Calculated properties

formula	space group	method	result
Cr$_4$SnGeN$_2$	P$\bar{6}$m2	DFT (r2SCAN)	cell volume V 101.3 Å³; number of formula units Z 1
RbFe3Ni2As2	R-3m	DFT (r2SCAN)	unit cell volume (hexagonal axes, Z = 3) 415.4 Å³
LiMg2AlF8	P-421m	DFT (r2SCAN)	unit cell volume (Z = 2) 248.4 Å³
palladium	Fd$\bar{3}$m	MEAM (force field)	volume of the unit cell (24 atoms) 386.2 Å³
KYO$_2$	R$\bar{3}$m	DFT (PBEsol)	unit cell volume (hexagonal axes) 188.2 Å³; number of formula units Z 3
calcium dodecaboride	Fm$\bar{3}$m	DFT (PBE)	volume of the conventional unit cell (Z = 4) 424.3 Å³
Ca$_3$SeTe$_2$	P$\bar{3}$m1	M06-SX	cell volume (Z = 1) 183.4 Å³
TaRu$_2$Te$_6$	C2/m	r2SCAN+rVV10	volume of the conventional unit cell 468.4 Å³; number of atoms in the cell 18; volume per atom 26.02 Å³
LaRe$_2$SiC	Cmcm	DFT (PBEsol)	volume of the conventional unit cell (Z = 4) 323.2 Å³
MgTl2Se4	R-3m	r2SCAN+D3(BJ)	volume of the unit cell (hexagonal axes, 21 atoms) 590.6 Å³
InAl$_2$SbAs$_2$	Immm	DFT (LDA)	conventional cell volume (12 atoms) 253.3 Å³; volume per atom 21.11 Å³
InGaPSb	Pmm2	PBE+D3(BJ)	unit cell volume (4 atoms) 109.1 Å³
W$_3$Ir	Pm$\bar{3}$n	PET-OMat-S (machine-learned potential)	unit cell volume 126.6 Å³; number of atoms in the cell 8
ordered Si$_{1.5}$Ge$_{0.5}$C	I$\bar{4}$m2	DFT (r2SCAN)	conventional cell volume 158.4 Å³; number of atoms in the cell 12; volume per atom 13.20 Å³
hexagonal WC	P-6m2	MACE-MPA-0 (machine-learned potential)	conventional cell volume (Z = 1) 20.47 Å³; volume per atom 10.23 Å³
diarsenic pentoxide	P2$_1$/c	r2SCAN+rVV10	conventional cell volume (Z = 4) 314.4 Å³